With DFT (r2SCAN), we obtain for the (110) surface of Ba3Ta5O15 (space group P4/mbm) a work function of 2.44 eV.

Calculations on the (110) face of NiTiVS₄ (space group Imma) (TiVS₄-terminated, with Ni beneath) with DFT (r2SCAN) yield a work function of 5.38 eV.

With DFT (r2SCAN), we obtain for the (103) face of NbN (space group I4₁md) (N-terminated, with NbN beneath) a work function of 3.96 eV. In the lab, NbN (phase not stated) shows a work function of 3.92 eV.

With DFT (r2SCAN), we obtain for the (311̄) face of Na₆ZnSn₂ (space group C2/m) (Sn-terminated, with Na beneath) a work function of 3.24 eV.

With DFT (r2SCAN), we obtain for the (101) surface of Ca2FeNi3Ge4 (space group P-4m2) (ending in 2 Ca over NiGe) a work function of 2.33 eV.

Calculations on the (113) face of Ti₂CoAl₈ (space group P4/mmm) (no spin) with DFT (r2SCAN) yield a work function of 4.57 eV.

With DFT (r2SCAN), we obtain for the (101) face of MgMnPd₆ (space group I4mm) (Mg-terminated, with Pd and Mn beneath) a work function of 4.01 eV.

With DFT (r2SCAN), we obtain for the (101̄1) face of Zr₂Ta₃Ir (space group P6₃/mmc) (Ta-terminated, with Zr beneath) a work function of 3.44 eV.

Calculations on the (111) face of Sc₆Ga₂N (space group Fm3̄m) (10.0 Å film) with r2SCAN+rVV10 (remark: doubtful: the smearing may have much effect on the result) yield a work function of 3.88 eV.

Calculations on the (100) face of beta-Ti₃Au (space group Pm3̄n) (Ti-terminated, with Ti₂Au beneath) with DFT (r2SCAN) yield a work function of 3.46 eV.

Calculations on the (10-11) surface of MgPd6Ga8 (space group R-3) (11.8 Å film) with DFT (r2SCAN) yield a work function of 4.53 eV.

With r2SCAN+rVV10, we obtain for the (112̄0) face of HoRh₃Ge₇ (space group R3̄c) a work function of 4.65 eV.

With DFT (PBEsol), we obtain for a slab cut parallel to the (0001) plane of MnIr₂Al₄ (about 13 Å thick (on the ordered crystal's own axes)) a work function of 4.20 eV.

With DFT (r2SCAN), we obtain for the (310) face of Sr₂LaCu₂GaO₇ (space group Ima2) (Cu-terminated, with Sr beneath) a work function of 3.54 eV.

Calculations on the (111) face of La₃GdO (space group Pm3̄m) with r2SCAN+rVV10 yield a work function of 3.33 eV.

Calculations on the (010) surface of GdTiO3 (space group Pnma) (ending in GdO over O) with DFT (r2SCAN) yield a work function of 3.06 eV.